Simulation summary

We ran PBEsol on the Co-Pt-Ni compound CoPt₂Ni₈ (C2/m) (biaxial ε_∥ = -0.5%, (010) plane) and found that its mean atomic volume is 11.3 A^3/atom.

When C12H26N8O10Pt (P-1) is calculated with r2SCAN+rVV10 shifted to the HSE06 gap, the photon energy hν at the 1 per micron onset of direct absorption is 4.31 eV, the computed energy difference ΔE (absorption onset minus band gap) is 0.11 eV, the photon energy hν at the 10 per micron onset of direct absorption is 4.35 eV, the α at 589 nm (direct transitions only) is 0.00 per μm and the maximum theoretical PV efficiency for a 0.5-micrometer-thick absorber (direct absorption only) is 0.0 %.

When RbVCl5 (Imm2) is calculated with r2SCAN+U+rVV10, the energy above the convex hull is 125 meV per atom and the volumetric mass density is 2.22 g cm⁻³.

We ran r2SCAN+U shifted to the HSE06 gap on V₅Pr₄Si₄O₂₂ (P1̄) and found that its refractive index n (λ → ∞) is 2.31, its high-frequency dielectric constant ε_∞ is 5.34, its refractive index at a wavelength of 589 nm is 1.86, its long-wavelength refractive-index anisotropy is 0.547, its double refraction for 589 nm light is 0.361 and its photon energy hν at the 1 per micron onset of direct absorption is 1.32 eV.

We ran r2SCAN on 3R-CaGe2 (R-3m) and found that its EPC constant λ is 0.12, its relative contribution of the three lowest phonon branches to λ is 62 %, its SC transition temperature (Tc) is 0.00 K, its anisotropic T_c is 0.00 K, its electronic specific heat coefficient γ including electron-phonon enhancement is 1.3 mJ/(K² mol of formula units) and its Fermi-level density of states g(E_F) summed over spin is 0.16 per eV per atom.

We ran r2SCAN on Ba3Dy2O5Cl2 (I4/mmm) and found that its hole effective mass in the ab plane is 0.90 m_e.

When ordered Cs₀.₅Na₁.₅U₂MoO₁₀ (P1̄) is calculated with r2SCAN shifted to the HSE06 gap, the photon energy hν at the 1 per micron onset of direct absorption is 3.79 eV, the computed energy difference ΔE (absorption onset minus band gap) is 0.13 eV, the photon energy hν at the 10 per micron onset of direct absorption is 4.05 eV, the α at 589 nm (direct transitions only) is 0.00 per μm and the maximum theoretical PV efficiency for a 0.5-micrometer-thick absorber (direct absorption only) is 0.3 %.

We ran r2SCAN on Ba₂CO₃F₂ (Pbcn) and found that its energy above the convex hull is 9 meV per atom, its cohesive energy is 5.84 eV per atom and its volumetric mass density is 4.82 g cm⁻³.